Q: What does LDA give for MgTiIrAl [F-43m]?
A: The conventional cell volume (Z = 4) is 231.2 Å³.

Q: What does MACE-MPA-0+D3(BJ) (machine-learned potential) give for xenotime-type LuPO₄?
A: The conventional cell volume is 274.2 Å³ and the number of atoms in the cell is 24.

Task: estimate the r²SCAN+D3(BJ) result for As₃PTe₆ [Cm].
Answer: conventional cell volume 557.9 Å³ and number of atoms in the cell 20

Q: What does PBE give for MgZn₃O₄ [Amm2]?
A: The conventional cell volume is 206.4 Å³ and the number of formula units Z is 2.

Q: What does PBE give for Ni₂Zr₃Ta₂O₁₃ [Cm]?
A: The conventional cell volume is 535.2 Å³ and the number of formula units Z is 2.

Q: What does SevenNet-l3i5 (machine-learned potential) give for NbAu₄ [I4/mmm]?
A: The conventional cell volume (10 atoms) is 179.6 Å³.

Task: estimate the r²SCAN+rVV10 result for Cd(NH₃)₂Br₂ [C2/m].
Answer: conventional cell volume 291.9 Å³ and number of atoms in the cell 22

Q: What does MACE-MPA-0 (machine-learned potential) give for YBa₂Au₃O₆ [P4/mmm]?
A: The conventional cell volume (12 atoms) is 211.8 Å³ and the volume per atom is 17.65 Å³.

Q: What does r²SCAN give for InAl3N2As2 [Cmm2] (remark: doubtful: it relaxed to a cell whose proportions differ from the given one's by over 8%)?
A: The conventional cell volume (16 atoms) is 269.8 Å³.

Task: estimate the PW91 result for Ni4GeSi [P-6m2].
Answer: conventional cell volume (6 atoms) 69.27 Å³

Q: What does r²SCAN give for Mg₃Zr₂O₇ [Cmcm]?
A: The conventional cell volume is 572.6 Å³ and the number of formula units Z is 4.

Q: What does r²SCAN+D3(BJ) give for LaHCl2 [Cmcm]?
A: The conventional cell volume is 363.7 Å³, the number of atoms in the cell is 16 and the volume per atom is 22.73 Å³.

Task: estimate the HSE12 result for PdCuSn₆ [R-3].
Answer: conventional cell volume (hexagonal axes, 24 atoms) 569.7 Å³

Q: What does r²SCAN give for LaCrC₂ [Amm2]?
A: The conventional cell volume is 118.2 Å³ and the number of atoms in the cell is 8.

Q: What does r²SCAN give for Li₈Zn₂Ge₃ [R-3c]?
A: The conventional cell volume (hexagonal axes, 78 atoms) is 1178 Å³.

Task: estimate the r²SCAN result for Ni₄Be₄P [P6₃/mmc].
Answer: conventional cell volume 170.5 Å³ and number of formula units Z 2

Task: estimate the AM05 result for Sr₂PtAuIn₁₂ [I4/mmm].
Answer: conventional cell volume 829.3 Å³ and number of atoms in the cell 32

Q: What does r²SCAN+rVV10 give for Cu₃NbTe₂Se₂ [Cmm2]?
A: The conventional cell volume (16 atoms) is 382.6 Å³ and the volume per atom is 23.91 Å³.

Q: What does r²SCAN give for ZrV₅Sn₂ [P-4m2]?
A: The conventional cell volume (8 atoms) is 130.1 Å³.

Q: What does r²SCAN give for Ti₈C₃N [P6₃mc]?
A: The conventional cell volume (24 atoms) is 311.0 Å³.

Task: estimate the r²SCAN result for ZnSc2SeS3 [Cm].
Answer: conventional cell volume 361.9 Å³, number of formula units Z 2 and volume per atom 25.85 Å³

Q: What does r²SCAN give for LaAc2V2N6 [C2/m]?
A: The conventional cell volume is 323.6 Å³, the number of formula units Z is 2 and the volume per atom is 14.71 Å³.

Q: What does r²SCAN give for SrMg2Sb2O8 [P-3]?
A: The conventional cell volume (Z = 1) is 224.2 Å³.

Task: estimate the SCAN result for K₂PdBr₄ [I4/mmm].
Answer: conventional cell volume (14 atoms) 467.4 Å³